KMgAlH6 in #149 by r2SCAN → effective mass of holes in the a–b plane 3.2 m0, hole effective mass along [001] 3.1 m0
antifluorite Li2S in Fm-3m by r2SCAN → G_VRH 34.55 GPa, VRH-averaged elastic modulus E 81.22 GPa, C11 86.47 GPa, C12 19.30 GPa, C44 35.21 GPa
NaLi2TiBr6 in #1 by r2SCAN+U+rVV10 → effective mass of holes in a direction inclined at 7° to [110] 3.2 m0, effective mass of holes in a direction inclined at 23° to [1−11] 4.5 m0, effective mass of holes in a direction inclined at 18° to [011] 14 m0
MnPd3O8 in R-3m by r2SCAN → root-mean-square displacement of Mn along one axis at 298 K 0.065 Å, root-mean-square displacement of Pd along one axis at 298 K 0.061 Å, root-mean-square displacement of O along one axis at 298 K 0.075 Å